Calculated properties

We ran r2SCAN meta-GGA on BaPt2GaGe (P4/nmm) and found that its principal component of the electric field gradient at the gallium site is -1.49 ×10²¹ V/m², its η_Q(Ga) is 0.00, its absolute value of the nuclear quadrupole coupling constant of gallium is 6.16 MHz, its highest pure quadrupole resonance frequency of gallium is 3.08 MHz and its η_Q(Ge) is 0.00.
When Ba2RhNbO6 (Fm-3m) is calculated with r2SCAN meta-GGA, the principal component of the electric field gradient at the barium site is 0.00 ×10²¹ V/m², the principal component of the electric field gradient at the rhodium site is 0.00 ×10²¹ V/m², the principal component of the electric field gradient at the niobium site is 0.00 ×10²¹ V/m², the principal component of the electric field gradient at the oxygen site is 8.16 ×10²¹ V/m², the η_Q(O) is 0.00 and the absolute value of the nuclear quadrupole coupling constant of oxygen is 5.05 MHz.